{"compound": "ZnGa2Al4", "space_group": "#166", "method": "DFT (r2SCAN)", "abs. cross section per particle volume (small sphere in water, 400–700 nm) [μm²/μm³]": 2.5, "abs. cross section per particle volume (small sphere in water, 700–1350 nm) [μm²/μm³]": 0.77}
{"compound": "Cs3AgPo", "space_group": "#176", "method": "r2SCAN+rVV10", "formation energy from the elements [eV/atom]": -0.6}
{"compound": "LaCoAsN(100)", "space_group": "#129", "system": "LaCoAsN termination above LaCoAsN", "method": "DFT (r2SCAN)", "sphere-integrated magnetic moment of the topmost cobalt atoms [μ_B]": 1.25}
{"compound": "Mg3Y2Cu", "space_group": "P63/mmc", "system": "(10-10) surface, 15.2 Å film", "method": "r2SCAN+SOC", "WF [eV]": 3.3}
{"compound": "ZnCdGa4O8", "space_group": "#12", "method": "DFT (PBEsol)", "frequency of the lowest Γ-point optical mode (negative values denote imaginary frequencies) [cm^-1]": 73.56}
{"compound": "Ta6NiPt3", "space_group": "#38", "method": "hybrid DFT (HSE06)", "calculated bandgap energy [eV]": 0.0}
{"compound": "ScSn3C3N", "space_group": "#6", "method": "B1WC", "calculated direct band gap [eV]": 2.432}
{"compound": "Na2MgSnS4", "space_group": "#82", "method": "DFT (r2SCAN)", "bulk modulus [GPa]": 28}
{"compound": "PdPt2Bi2", "space_group": "#166", "method": "DFT (r2SCAN)", "Pd 4d partial density of states at the Fermi level per eV per Pd atom": 0.21, "Pt 5d partial density of states at the Fermi level per eV per Pt atom": 0.26, "Bi 6s partial density of states at the Fermi level per eV per Bi atom": 0.040, "Bi 6p partial density of states at the Fermi level per eV per Bi atom": 0.43}
{"compound": "Y5ZrPt6", "space_group": "Immm", "method": "DFT (r2SCAN)", "imaginary dielectric function ε2 (interband only) at 3 eV": 5.8, "imaginary dielectric function ε2 (interband only) at 5 eV": 14}
{"compound": "Zn2TeSe(102)", "space_group": "#122", "system": "Zn termination above Zn2Te2Se2", "method": "r2SCAN+rVV10", "outward displacement of the outermost Zn atoms relative to the slab centre [angstrom]": -0.53}
{"compound": "Pr3Ni6Ga2", "space_group": "Im-3m", "method": "DFT (r2SCAN)", "principal EFG component Vzz at the Ni site [×10²¹ V/m²]": -2.29, "Ni quadrupolar asymmetry parameter ηQ": 0.07, "Ni quadrupolar coupling constant CQ (absolute value) [MHz]": 8.96, "highest-frequency Ni NQR line [MHz]": 4.49, "principal EFG component Vzz at the Ga site [×10²¹ V/m²]": 3.29, "Ga quadrupolar asymmetry parameter ηQ": 0.00}